Computed values

Li2CdSnTe3Se (Cm); AM05 (remark: doubtful: it includes the strain energy of another functional's geometry); mixing enthalpy with respect to I-42m Li2CdSnTe4 and I-42m Li2CdSnSe4 3.456 meV atom⁻¹